V3O2F5 (Immm) (600 K) was studied in r2SCAN+U, where its cubic forces at classical thermal displacements percent of harmonic equals 24, its four phonon percent of heat carrying phonons scattering equals 20 and its tunnelling percent of conductivity equals 11.
SmSI (R-3m) (at 600 K) was studied in r2SCAN+rVV10, where its cubic forces at classical thermal displacements percent of harmonic equals 26, its four phonon percent of heat carrying phonons scattering equals 14 and its tunnelling percent of conductivity equals 8.